{"compound": "PdSeO3", "space_group": "C2/m, No. 12", "system": "substitutional Nd on the Pd site", "method": "DD-RSH-CAM", "remark": "further charges may be stable; 4f levels left out", "donor level (0/+) above E_v [eV]": 2.27, "donor level (0/+) below E_c [eV]": 1.46}